| Compound | Symmetry | System | Method | Drude plasma energy ħω_p [eV] |
|---|---|---|---|---|
| MgAuAl | Pnma | wavelength: 300, thickness: 10 | PBE, from the optical spectrum | 5.75 |